Calculated properties

formula & symmetry & case & theory & result & experiment \\
\hline
intermetallic Sc3CuGa5 & P-62m, No. 189 & - & r²SCAN & E above hull 0.0 meV atom⁻¹; cohesive energy per atom 3.98 eV atom⁻¹; N(EF) 0.47 per eV per atom; band-structure Sommerfeld coefficient γ_band 9.99 mJ/(mol K²); density ρ 5.94 g/cc & - \\
europium mercury oxide Eu3HgO & Pm-3m, No. 221 & - & r2SCAN+rVV10 & E above hull 11 meV atom⁻¹; cohesive energy per atom 3.66 eV atom⁻¹; N(EF) 1.26 per eV per atom; band-structure Sommerfeld coefficient γ_band 14.85 mJ/(mol K²); density ρ 9.12 g/cc; formation energy E_f calculated with spin–orbit coupling (SOC) -1.539 eV atom⁻¹ & - \\
intermetallic Ca3Ni8Ga & R3m, No. 160 & - & r²SCAN & E above hull 67 meV atom⁻¹; cohesive energy per atom 4.00 eV atom⁻¹; N(EF) 0.55 per eV per atom; band-structure Sommerfeld coefficient γ_band 15.7 mJ/(mol K²); density ρ 6.43 g/cc & - \\
ScPdP & Pnma & - & r²SCAN & E above hull 0.0 meV atom⁻¹; cohesive energy per atom 5.17 eV atom⁻¹; N(EF) 0.03 per eV per atom; band-structure Sommerfeld coefficient γ_band 0.24 mJ/(mol K²); density ρ 6.40 g/cc & - \\
intermetallic Zr4Mn3Rh & Pmmm, No. 47 & - & r²SCAN & E above hull 115 meV atom⁻¹; cohesive energy per atom 4.94 eV atom⁻¹; N(EF) 1.17 per eV per atom; band-structure Sommerfeld coefficient γ_band 22.16 mJ/(mol K²); density ρ 7.20 g/cc & - \\
yttrium iron selenide Y5Fe2Se2 & Cmcm, No. 63 & - & r²SCAN & E above hull 74 meV atom⁻¹; cohesive energy per atom 4.72 eV atom⁻¹; N(EF) 0.56 per eV per atom; band-structure Sommerfeld coefficient γ_band 11.97 mJ/(mol K²); density ρ 5.63 g/cc & - \\
intermetallic Zr3TiCu2 & P4/mmm, No. 123 & - & r²SCAN & E above hull 68 meV atom⁻¹; cohesive energy per atom 4.98 eV atom⁻¹; N(EF) 0.99 per eV per atom; band-structure Sommerfeld coefficient γ_band 13.98 mJ/(mol K²); density ρ 6.79 g/cc & - \\
yttrium iridium palladium silicide Y2IrPdSi4 & Amm2, No. 38 & - & r²SCAN & E above hull 43 meV atom⁻¹; cohesive energy per atom 5.70 eV atom⁻¹; N(EF) 0.32 per eV per atom; band-structure Sommerfeld coefficient γ_band 6.08 mJ/(mol K²); density ρ 6.81 g/cc; formation energy E_f calculated with spin–orbit coupling (SOC) -0.929 eV atom⁻¹ & - \\
cobalt boride Co2B & I4/mcm, No. 140 & (1 0 0) facet, t_film = 9.8 Å & PBEsol+DMFT & Sommerfeld parameter γ 38.79 mJ/(mol K²) & - \\
intermetallic BaRhCoSn2 & P4/nmm, No. 129 & - & PBEsol+DMFT & Sommerfeld parameter γ 14.850 mJ/(mol K²) & - \\
B19 TiAu martensite & - & uniaxial [010] strain of -1.5% & PBEsol+DMFT & Sommerfeld parameter γ 15.128 mJ/(mol K²) & - \\
CaCoCH & P4/nmm & - & r²SCAN & E above hull 92 meV atom⁻¹; cohesive energy per atom 4.44 eV atom⁻¹; N(EF) 0.23 per eV per atom; band-structure Sommerfeld coefficient γ_band 2.16 mJ/(mol K²); density ρ 4.12 g/cc & - \\
zinc-blende InBi & - & - & PBEsol & mean linear thermal expansivity at 300 K 2.444 ×10⁻⁶ K⁻¹; Gruneisen gamma at 300 K 0.245; Cp(300 K) 49.06 J/(mol K); entropy at 298.15 K 103.04 J/(mol K) & InBi (B10 tetragonal, P4/nmm): linear thermal expansion coefficient -85 10⁻⁶/K (along c, 298 K), Grüneisen parameter 0.6 (298 K, approximate value) \\
tin bismuth antimonide Sn4BiSb5 & I4/mmm, No. 139 & - & r2SCAN+rVV10 & E above hull 21 meV atom⁻¹; cohesive energy per atom 3.03 eV atom⁻¹; N(EF) 0.43 per eV per atom; band-structure Sommerfeld coefficient γ_band 10.1 mJ/(mol K²); density ρ 7.38 g/cc; formation energy E_f calculated with spin–orbit coupling (SOC) 0.017 eV atom⁻¹ & - \\
Zr2TiVS8 & P-3m1 & - & PBEsol+DMFT & Sommerfeld parameter γ 42.41 mJ/(mol K²) & - \\
PtPS & P2_13, No. 198 & - & r²SCAN & E above hull 112 meV atom⁻¹; cohesive energy per atom 4.53 eV atom⁻¹; N(EF) 0.31 per eV per atom; band-structure Sommerfeld coefficient γ_band 2.22 mJ/(mol K²); density ρ 8.60 g/cc; formation energy E_f calculated with spin–orbit coupling (SOC) -0.503 eV atom⁻¹ & - \\
chromium hafnium selenide CrHf3Se8 & R-3m, No. 166 & - & r2SCAN+rVV10 & S_vib at 50 K 61 J/(mol K); S_vib at 100 K 169 J/(mol K); S_vib at 200 K 338 J/(mol K); S_vib at 298 K 450 J/(mol K); S_vib at 600 K 654 J/(mol K); S_vib at 1000 K 806 J/(mol K) & - \\
MoO(SO4) & P-1 & - & r2SCAN+U & isochoric molar heat capacity at 50 K 18.2 J/(mol K); isochoric molar heat capacity at 100 K 46.9 J/(mol K); isochoric molar heat capacity at 200 K 88.2 J/(mol K); isochoric molar heat capacity at 298 K 113.4 J/(mol K); isochoric molar heat capacity at 600 K 150.5 J/(mol K); isochoric molar heat capacity at 1000 K 164.5 J/(mol K) & - \\
intermetallic La3Pt2AgIn3 & P-62m, No. 189 & - & r²SCAN & E above hull 0.0 meV atom⁻¹; cohesive energy per atom 4.62 eV atom⁻¹; N(EF) 0.48 per eV per atom; band-structure Sommerfeld coefficient γ_band 10.17 mJ/(mol K²); density ρ 9.46 g/cc; formation energy E_f calculated with spin–orbit coupling (SOC) -0.920 eV atom⁻¹ & - \\
yttrium iridium silicide YIrSi2 & Immm, No. 71 & - & r²SCAN & E above hull 18 meV atom⁻¹; cohesive energy per atom 6.16 eV atom⁻¹; N(EF) 0.33 per eV per atom; band-structure Sommerfeld coefficient γ_band 3.08 mJ/(mol K²); density ρ 7.91 g/cc; formation energy E_f calculated with spin–orbit coupling (SOC) -1.010 eV atom⁻¹ & - \\
potassium sodium cadmium oxide KNaCdO2 & C2/c, No. 15 & - & r²SCAN & S_vib at 50 K 18.5 J/(mol K); S_vib at 100 K 52.5 J/(mol K); S_vib at 200 K 110.0 J/(mol K); S_vib at 298 K 152.5 J/(mol K); S_vib at 600 K 234.0 J/(mol K); S_vib at 1000 K 296.5 J/(mol K) & - \\
yttrium iron carbide Y2FeC2 & C2/m, No. 12 & (0 1 0) facet, t_film = 10.0 Å & PBEsol+DMFT & Sommerfeld parameter γ 34.115 mJ/(mol K²) & - \\
ScRuZn5 & P4/mmm & - & PBEsol+DMFT & Sommerfeld parameter γ 9.114 mJ/(mol K²) & - \\
Li2Mg2NiPtSn2 & P-4m2 & - & r²SCAN & E above hull 2 meV atom⁻¹; cohesive energy per atom 3.45 eV atom⁻¹; N(EF) 0.29 per eV per atom; band-structure Sommerfeld coefficient γ_band 5.44 mJ/(mol K²); density ρ 7.17 g/cc; formation energy E_f calculated with spin–orbit coupling (SOC) -0.512 eV atom⁻¹ & - \\